{"compound": "BiInSbO6", "space_group": "P42nm, tetragonal", "method": "r²SCAN", "enthalpy of formation [eV per atom]": -1.5}
{"compound": "IrPd5Zn6", "space_group": "Cmmm, orthorhombic", "method": "r²SCAN", "Re εr at 633 nm wavelength": -3.8, "optical dielectric constant (imaginary part, 633 nm)": 14}
{"compound": "cubic Rb2Se", "method": "r2SCAN+rVV10", "F_vib(50 K) [meV atom⁻¹]": 12, "F_vib(100 K) [meV atom⁻¹]": 3, "F_vib(200 K) [meV atom⁻¹]": -33, "F_vib(298 K) [meV atom⁻¹]": -80, "F_vib(600 K) [meV atom⁻¹]": -271, "F_vib(1000 K) [meV atom⁻¹]": -584}
{"compound": "ScTiO", "space_group": "P4/nmm, tetragonal", "method": "r²SCAN", "modulus of rigidity (G) [GPa]": 76, "tensile modulus [GPa]": 194}